{"formula": "NbV3O4(PO4)4", "sg": "I4", "case": "temperature: 300", "xc": "r2SCAN+U", "c-axis lattice thermal conductivity at room temperature from the Boltzmann transport equation with r2SCAN+U [W/m·K]": 2.57}